First-principles data

| Formula | Symmetry | Theory | Remark | Total magnetic moment per formula unit [μB] |
|---|---|---|---|---|
| monoclinic Cr2NiS4 | C2/m | WC | other calculations of this phase find no net moment | 4.37 |
| C1b MnPtSb | - | DFT-LDA | - | 4.00 |
| α-Fe2O3 | R-3c | PBE+U | - | 0.00 |
| cubic ReTlRb2O6 | Fm-3m | r2SCAN meta-GGA | - | 0.00 |
| monoclinic NaN3 | - | HSE06 hybrid DFT | - | 0.00 |
| V2Sn3Te10 | C2/m | rVV10 | another spin order may be lower | 2.01 |
| monoclinic IrRb5O6 | C2/m | r2SCAN meta-GGA | - | 2.00 |
| IrCo7Si4 | Pmm2 | WC | another spin order may be lower | 0.80 |
| fergusonite NbLaO4 | - | r2SCAN meta-GGA | - | 0.00 |
| zinc-blende GaSb | F-43m | HSE06 hybrid DFT | - | 0.00 |
| orthorhombic NiPdPtCo | Cmmm | AM05 | another spin order may be lower | 3.26 |
| Cr2VO5 | P21/c | r²SCAN+U | - | 0.00 |
| orthorhombic VTi2ZrHfN5 | Imm2 | r2SCAN meta-GGA | another spin order may be lower | 1.62 |
| orthorhombic Cd3Cs2Te4 | Ibam | HSEsol | - | 0.00 |
| tetragonal InAuBe2Te4 | I-4 | r2SCAN meta-GGA | - | 0.00 |
| Sr3TeO4Br2 | Amm2 | r2SCAN meta-GGA | - | 0.00 |
| covellite CuS | - | r2SCAN meta-GGA | - | 0.00 |
| tetragonal BiCr2AgCl8 | I422 | HSE06 hybrid DFT | not the ground state | 8.00 |
| cubic SnPtZr | F-43m | optB86b-vdW | - | 0.00 |
| tetragonal Pt2NiFe | P4/mmm | r2SCAN meta-GGA | - | 5.2 |
| orthorhombic VBi2O5 | Cmc2_1 | r2SCAN meta-GGA | - | 0.01 |
| tetragonal Tl4KF5 | I4/m | r2SCAN meta-GGA | - | 0.00 |
| monoclinic Fe2SSe | P2_1/m | revPBE | - | 0.02 |
| monoclinic WNa2K2O5 | C2/c | r2SCAN meta-GGA | - | 0.00 |
| monoclinic Mo2Ca3O7 | Cc | r²SCAN+U | - | 0.00 |
| LiOsWO6 | Cmmm | r2SCAN meta-GGA | - | 0.00 |
| orthorhombic CoB | Pnma | vdW-DF-cx | - | 0.00 |
| orthorhombic Al2ZnNaN3 | Pmn2_1 | r2SCAN meta-GGA | - | 0.00 |
| trigonal PbMnTeO6 | P312 | HISS | not the ground state | 3.00 |
| orthorhombic HgAgSI | Pna2_1 | r²SCAN+rVV10 | - | 0.00 |
| tetragonal IrRh3Sc4 | I4/mmm | r2SCAN meta-GGA | - | 0.00 |
| cubic InCuCs2Cl6 | Fm-3m | HSE06 hybrid DFT | - | 0.00 |